r2SCAN gives LaGaGeO₅ [C2/c] a volume of the unit cell (Z = 4) of 398.7 Å³.
PBEsol gives PtCoSi2 [Pmn21] a volume of the unit cell of 106.0 Å³ and a number of formula units Z of 2.
r2SCAN predicts that WMoB₄ [Pmmn] has a volume of the unit cell (12 atoms) of 114.4 Å³ and a volume per atom of 9.530 Å³.
r2SCAN predicts that Cr₃O₈ [Cmmm] has a volume of the unit cell of 243.1 Å³, a number of atoms in the cell of 22 and a volume per atom of 11.05 Å³.
LDA gives SnZnS₂ [P4/mmm] a volume of the unit cell (Z = 1) of 70.92 Å³.
optB88-vdW predicts that hcp Hf has a volume of the unit cell of 44.19 Å³, a number of atoms in the cell of 2 and a volume per atom of 22.10 Å³.
PBE predicts that SiSn [R3m] has a volume of the unit cell (hexagonal axes) of 837.9 Å³ and a number of atoms in the cell of 30.
r2SCAN gives BeTlSb [P-6m2] a volume of the unit cell (3 atoms) of 78.90 Å³ and a volume per atom of 26.30 Å³.